Crystal, Symmetry, Functional, Single-layer total magnetization [μB per formula unit], Layer height h from lowest to highest nucleus [Å], d_interlayer (bulk) [Å], Shortest interatomic distance between layers [Å]
CrNbSe4S, "P21/m, monoclinic", r²SCAN+rVV10, 2.82, 7.57, 8.23, 3.29
Ni(SCN)2, C2/m, r²SCAN+rVV10, 2, 3.10, 5.83, 3.55